Calculated properties

According to DFT (r2SCAN), RbIn(SeO4)2 [R-3] (at 300 K) has a median speed (heat carriers along the worst direction) of 1.1 km/s.